Simulation summary

At the PBE level, monoclinic Cd<sub>2</sub>Hg<sub>2</sub>SeTe<sub>3</sub> [#8] shows a volume of the unit cell of 559.5 Å³ and a number of formula units Z of 2.